crystal & symmetry & case & method & remark & result \\
\hline
Sc2Rh5GaB2 & P4/mbm & electrons & r2SCAN + SOC & The undoped crystal's own electrons and holes change the coefficient by 10 μV/K or more up to 10²¹ per cm³ at 300 K, up to 10²¹ at 600 K and up to 10²¹ at 900 K, and the second set's often at heavier doping and lower temperature too. Those values, of which some even have their sign reversed, hang on the overlap, and on giving electrons and holes the same relaxation time. r2SCAN can close a real gap. HSE06 gives these bands no gap & thermoelectric power (TEP) at room temperature with doping of 1e+18 per cubic centimetre 23 μV K⁻¹; thermoelectric power (TEP) at room temperature with doping of 1e+19 per cubic centimetre 23 μV K⁻¹; thermoelectric power (TEP) at room temperature with doping of 1e+20 per cubic centimetre 23 μV K⁻¹; thermoelectric power (TEP) at room temperature with doping of 1e+21 per cubic centimetre 27 μV K⁻¹ \\
Ca2Si5N8 & Cc & electrons & HSE06 + SOC & - & thermoelectric power (TEP) at room temperature with doping of 1e+18 per cubic centimetre -415 μV K⁻¹; thermoelectric power (TEP) at room temperature with doping of 1e+19 per cubic centimetre -224 μV K⁻¹; thermoelectric power (TEP) at room temperature with doping of 1e+20 per cubic centimetre -74 μV K⁻¹ \\
RhInBa$_3$O$_6$ & R-3c & holes & HSE06 + SOC & - & thermoelectric power (TEP) at room temperature with doping of 1e+18 per cubic centimetre 739 μV K⁻¹; thermoelectric power (TEP) at room temperature with doping of 1e+19 per cubic centimetre 541 μV K⁻¹; thermoelectric power (TEP) at room temperature with doping of 1e+20 per cubic centimetre 342 μV K⁻¹; thermoelectric power (TEP) at room temperature with doping of 1e+21 per cubic centimetre 144 μV K⁻¹ \\
monoclinic In$_2$Ge$_2$O$_7$ & - & electrons & HSE06 + SOC & - & thermoelectric power (TEP) at room temperature with doping of 1e+18 per cubic centimetre -330 μV K⁻¹; thermoelectric power (TEP) at room temperature with doping of 1e+19 per cubic centimetre -149 μV K⁻¹; thermoelectric power (TEP) at room temperature with doping of 1e+20 per cubic centimetre -40 μV K⁻¹ \\
Rb$_2$Si$_2$O$_5$ & C2/c & electrons & r2SCAN + SOC & - & thermoelectric power (TEP) at room temperature with doping of 1e+18 per cubic centimetre -397 μV K⁻¹; thermoelectric power (TEP) at room temperature with doping of 1e+19 per cubic centimetre -208 μV K⁻¹ \\
ordered MgTe$_{0.5}$S$_{0.5}$ & I-42d & electrons & r2SCAN + SOC & - & thermoelectric power (TEP) at room temperature with doping of 1e+18 per cubic centimetre -366 μV K⁻¹; thermoelectric power (TEP) at room temperature with doping of 1e+19 per cubic centimetre -207 μV K⁻¹; thermoelectric power (TEP) at room temperature with doping of 1e+20 per cubic centimetre -104 μV K⁻¹; thermoelectric power (TEP) at room temperature with doping of 1e+21 per cubic centimetre -29 μV K⁻¹ \\
Sr4Al6O12Te & I-43m & holes & r2SCAN + SOC & The holes are so heavy that they may hop rather than move in bands, which the calculation assumes & thermoelectric power (TEP) at room temperature with doping of 1e+18 per cubic centimetre 762 μV K⁻¹; thermoelectric power (TEP) at room temperature with doping of 1e+19 per cubic centimetre 564 μV K⁻¹; thermoelectric power (TEP) at room temperature with doping of 1e+20 per cubic centimetre 365 μV K⁻¹; thermoelectric power (TEP) at room temperature with doping of 1e+21 per cubic centimetre 161 μV K⁻¹ \\
ordered CaZr$_{0.5}$Ti$_{0.5}$O$_3$ & P2$_1$/c & electrons & r2SCAN + SOC & - & thermoelectric power (TEP) at room temperature with doping of 1e+18 per cubic centimetre -594 μV K⁻¹; thermoelectric power (TEP) at room temperature with doping of 1e+19 per cubic centimetre -402 μV K⁻¹; thermoelectric power (TEP) at room temperature with doping of 1e+20 per cubic centimetre -242 μV K⁻¹; thermoelectric power (TEP) at room temperature with doping of 1e+21 per cubic centimetre -115 μV K⁻¹ \\